Simulation summary

Q: What does HSE06 give for a random alloy of CuAl0.375In0.625S2 [I-42d, no. 122]?
A: The theoretical band gap with spin-orbit coupling is 1.73 eV and the theoretical gap bowing is 0.81 eV.

Task: estimate the r2SCAN result for Y4Cu6MnS10 [P-1].
Answer: nearest neighbours (Cu–S) 2.25 Å, nearest neighbours (Mn–S) 2.53 Å and nearest neighbours (Y–S) 2.75 Å

Q: What does the study of a defect (r2SCAN+rVV10, along one configuration coordinate) give for P on S's site in zinc-blende ZnS [F-43m]?
A: The room-temperature width of the acceptor's emission band is 0.34 eV and the defect's Huang-Rhys factor is 10.8.

Task: estimate the PET-OMat-S (machine-learned potential) result for Li3BiSe4 [I-42m, no. 121].
Answer: elastic constant C44 10.90 GPa, Poisson's ratio (Hill average) 0.341, longitudinal speed of sound in a polycrystal 2.877 km/s, transverse speed of sound in a polycrystal 1.412 km/s and elastic Debye temperature 158.0 K

Q: What does PBEsol give for CrCu2ZnN [P4/mmm]?
A: The lowest optical phonon at the zone centre (negative if imaginary) is 97.86 cm⁻¹.

Q: What does r2SCAN give for BaPdSn2Si [I4mm, no. 107]?
A: The elastic constant (C11) is 110 GPa, the elastic constant (C12) is 44.1 GPa, the elastic constant (C13) is 50.3 GPa, the elastic constant (C33) is 112 GPa, the elastic constant (C44) is 42.4 GPa and the elastic constant (C66) is 36.3 GPa.

Task: estimate the r2SCAN result for Mg3Ag7In2 [I4/mmm].
Answer: shear modulus 22.6 GPa, Young's modulus 62.2 GPa, Poisson ratio 0.37, density 7.98 g/cm³, hydrostatic bulk modulus 81.9 GPa and universal anisotropy index 12

Task: estimate the HSE06 result for Ag4TiTe4 [I-42m, no. 121].
Answer: theoretical band gap 1.56 eV

Task: estimate the r2SCAN+D3(BJ)-ATM+SOC result for Pt3In [I4/mmm, no. 139] (+0.8% [110] uniaxial strain).
Answer: density of states within about 0.2 eV of the Fermi level 0.772 states/eV per atom and mean Fermi velocity 3.238 10⁵ m/s

Q: What does r2SCAN+rVV10 shifted to the HSE06 gap give for C14H8ClCuN5O4 [Cc, no. 9]?
A: The onset of direct absorption at 1 per μm is 3.52 eV, the theoretical onset above band gap is 0.04 eV, the onset of direct absorption at 10 per μm is 4.63 eV, the direct absorption at 589 nm is 0.00 per μm and the efficiency of an ideal solar cell 0.5 μm thick by direct absorption is 0.9 %.

Task: estimate the r2SCAN result for SrIr2Al3 [Cmcm, no. 63].
Answer: plasma frequency 3.39 eV, rms Fermi velocity 4.67 ×10⁵ m/s, resistivity times mean free path 21.9 ×10⁻¹⁶ Ω m², lowest plasma frequency 3.33 eV, highest plasma frequency 3.43 eV and resistivity times mean free path along best axis 20.2 ×10⁻¹⁶ Ω m²

Task: estimate the r2SCAN result for BaZnCd3 [I4mm].
Answer: formation energy -0.27 eV per atom

Task: estimate the r2SCAN result for Ir6CuGa5 [Cmmm].
Answer: permittivity at 633 nm (ε1) 2.8 and permittivity at 633 nm (ε2) 17

Q: What does rVV10 give for BiOF [P3m1]?
A: The lowest optical phonon at the zone centre (negative if imaginary) is 118.1 cm⁻¹.

Q: What does r2SCAN+rVV10 give for Cu2MnGeTe4 [I-42m]?
A: The shear modulus is 21.3 GPa, the Young's modulus is 56.4 GPa, the Poisson ratio is 0.33, the density is 5.79 g/cm³, the hydrostatic bulk modulus is 54.0 GPa and the universal anisotropy index is 0.77.

Task: estimate the r2SCAN+rVV10 result for C11H11N3O7 [P-1, no. 2].
Answer: energy above hull 204 meV/atom, cohesive energy 5.01 eV/atom and density 1.64 g/cm³